ordered W₀.₅Mo₀.₅Te₂ [Pm, no. 6] | rev-vdW-DF2 | volume of the unit cell (12 atoms): 321.9 Å³ | volume per atom: 26.82 Å³
CuPd₆Ti₅ [Immm, no. 71] | DFT (r2SCAN) | volume of the unit cell (Z = 2): 360.0 Å³
CaNiH3 [Pm-3m] | r²SCAN+rVV10 | volume of the unit cell (5 atoms): 42.45 Å³
MnCo [Cmmm] | DFT-PBEsol (remark: not the ground state; doubtful) | volume of the unit cell (12 atoms): 125.1 Å³